HSE06 run on rhombohedral CsBaAu₃Sb₂ [R3̄m] finished: calculated least direct gap = 0.31 eV
HSE06 run on CaSn2N2 [P-3m1] finished: calculated least direct gap = 1.90 eV
HSE06 run on GaSbO4 [Pmn21] finished: calculated least direct gap = 2.32 eV, density = 5.77 g/cm³; vs measured: GaSbO4 (tetragonal, P42/mnm): density 6.57 g/cm³
HSE06 run on titania(H) finished: calculated least direct gap = 4.27 eV, density = 3.48 g/cm³, energy above competing phases = 64 meV/atom; vs measured: density 3.46 g/cm³ (hollandite TiO2(H)); TiO2 (anatase, I41/amd): smallest direct gap 3.5 eV